First-principles data

crystal & space group & case & method & remark & result \\
\hline
La₂ScNiIr₂Sn₃ & Amm2, no. 38 & - & r2SCAN meta-GGA & - & reflectivity for light of wavelength 450 nm 51 %; reflectivity for light of wavelength 550 nm 52 %; reflectivity for light of wavelength 633 nm 53 %; reflectivity for light of wavelength 650 nm 54 % \\
MoIrGa & I4mm & - & r2SCAN meta-GGA & - & density of states at the Fermi level 0.66 per eV per atom \\
NaAlSe₂ & I4/mcm, no. 140 & electrons in the conduction band & r²SCAN with spin–orbit coupling & - & (PF/τ)_max (300 K) 1.9 ×10¹⁰ W/(m K² s); (PF/τ)_max (600 K) 6.7 ×10¹⁰ W/(m K² s); (PF/τ)_max (900 K) 21 ×10¹⁰ W/(m K² s) \\
HfO₂ & Pbca, no. 61 & at 600 K & r2SCAN meta-GGA & - & ω at 50% κ_ph accumulation 77 cm⁻¹; ω at 90% κ_ph accumulation 364 cm⁻¹ \\
YB6 & Pm-3m & -2% biaxial strain in the (110) plane & HSE06 hybrid DFT & - & theoretical bandgap energy 0.00 eV \\
amorphous Si65Al29Ti6 oxide & - & - & HSE06 hybrid DFT & a learned potential made the glass & theoretical E_gap (incl. tail states) 4.820 eV \\
Ag2SnTe2S & Cmc21 & electrons & HSE06 with spin–orbit coupling & - & (PF/τ)_max (300 K) 5.7 ×10¹⁰ W/(m K² s); (PF/τ)_max (600 K) 11 ×10¹⁰ W/(m K² s); (PF/τ)_max (900 K) 15 ×10¹⁰ W/(m K² s) \\
Bi2AsP & R3m & - & r²SCAN+rVV10 & - & density of states at the Fermi level 0.10 per eV per atom \\